Calculated properties

SrPdP (space group I41md); DFT-r2SCAN; energy above the convex hull 13 meV atom⁻¹; E_coh per atom 4.20 eV per atom; density of states at the Fermi energy 0.40 per eV per atom; γ_bare 2.85 mJ/(mol K²); density ρ 5.75 g/cm³
Ba2ZnSc(BO3)3 (space group P-1); DFT-r2SCAN; isochoric heat capacity C_V at T = 50 K 54 J/(mol K); isochoric heat capacity C_V at T = 100 K 128 J/(mol K); isochoric heat capacity C_V at T = 200 K 216 J/(mol K); isochoric heat capacity C_V at T = 298 K 269 J/(mol K); isochoric heat capacity C_V at T = 600 K 344 J/(mol K); isochoric heat capacity C_V at T = 1000 K 376 J/(mol K)
Ni2MnIn (space group I4/mmm); DFT-r2SCAN; energy above the convex hull 44 meV atom⁻¹; E_coh per atom 3.95 eV per atom; density of states at the Fermi energy 0.41 per eV per atom; γ_bare 3.84 mJ/(mol K²); density ρ 8.70 g/cm³
PuIr₂Si₂ (space group P4/nmm, no. 129); DFT-r2SCAN; energy above the convex hull 34 meV atom⁻¹; E_coh per atom 6.38 eV per atom; density of states at the Fermi energy 0.78 per eV per atom; γ_bare 9.25 mJ/(mol K²); density ρ 13.52 g/cm³; ΔE_f with SOC -1.014 eV per atom
Mn₂Pd₃Pt (space group Cmmm, no. 65); DFT-r2SCAN; energy above the convex hull 27 meV atom⁻¹; E_coh per atom 4.54 eV per atom; density of states at the Fermi energy 0.35 per eV per atom; γ_bare 4.98 mJ/(mol K²); density ρ 11.61 g/cm³; ΔE_f with SOC -0.459 eV per atom
Y₂ScRu₂ (space group Immm, no. 71); DFT-r2SCAN; energy above the convex hull 45 meV atom⁻¹; E_coh per atom 5.35 eV per atom; density of states at the Fermi energy 0.67 per eV per atom; γ_bare 7.85 mJ/(mol K²); density ρ 6.57 g/cm³
CdAlBiTe (space group R3m, no. 160); DFT-PBEsol; wavenumber of the lowest-lying optical phonon at the Brillouin zone centre (negative if imaginary) 31.04 cm-1; direction-averaged CLTE at 300 K 5.500 ppm/°C; Grüneisen coefficient at a temperature of 300 K 0.578; Cp (300 K) 95.44 J/(mol K); S(298.15 K) 172.16 J/(mol K)
Y₂Au₃Ga₂ (space group C2/m, no. 12); DFT-r2SCAN; energy above the convex hull 70 meV atom⁻¹; E_coh per atom 4.22 eV per atom; density of states at the Fermi energy 0.45 per eV per atom; γ_bare 7.42 mJ/(mol K²); density ρ 10.77 g/cm³; ΔE_f with SOC -0.780 eV per atom
Ni₀.₅₇Zn₀.₄₃ metallic glass; DFT-r2SCAN (remark: a learned potential made the glass; some cells are partly ordered); DOS at E_F 0.69 per eV per atom; bare band specific-heat coefficient γ_b 1.9 ×10⁻⁴ k_B/K per atom
Ag₄NiF₇ (space group P1̄, no. 2); r²SCAN+U; energy above the convex hull 39 meV atom⁻¹; density of states at the Fermi energy 0.45 per eV per atom; γ_bare 12.7 mJ/(mol K²); density ρ 6.43 g/cm³
Ba₅CaTe₆ (space group C2/m, no. 12); r²SCAN+rVV10; isochoric heat capacity C_V at T = 50 K 182 J/(mol K); isochoric heat capacity C_V at T = 100 K 260 J/(mol K); isochoric heat capacity C_V at T = 200 K 289 J/(mol K); isochoric heat capacity C_V at T = 298 K 294 J/(mol K); isochoric heat capacity C_V at T = 600 K 298 J/(mol K); isochoric heat capacity C_V at T = 1000 K 299 J/(mol K)
NbFe₄Ag (space group F4̄3m, no. 216); DFT-r2SCAN; energy above the convex hull 131 meV atom⁻¹; E_coh per atom 4.55 eV per atom; density of states at the Fermi energy 0.99 per eV per atom; γ_bare 13.98 mJ/(mol K²); density ρ 8.64 g/cm³
CaLaNi17 (space group R3m); DFT-r2SCAN; energy above the convex hull 20 meV atom⁻¹; E_coh per atom 4.56 eV per atom; density of states at the Fermi energy 0.96 per eV per atom; γ_bare 42.9 mJ/(mol K²); density ρ 8.19 g/cm³
Y2RhPd (space group P4/mmm); DFT-r2SCAN; energy above the convex hull 21 meV atom⁻¹; E_coh per atom 5.32 eV per atom; density of states at the Fermi energy 0.48 per eV per atom; γ_bare 4.56 mJ/(mol K²); density ρ 7.78 g/cm³
CrMoAs4 (space group P-6m2), 1 + 1 superlattice; PBEsol+DMFT; coefficient of the T-linear term in the electronic heat capacity 2.688 mJ/(mol K²)
BaNiPdGe2 (space group I-4m2); DFT-r2SCAN; energy above the convex hull 63 meV atom⁻¹; E_coh per atom 4.27 eV per atom; density of states at the Fermi energy 0.55 per eV per atom; γ_bare 6.50 mJ/(mol K²); density ρ 6.93 g/cm³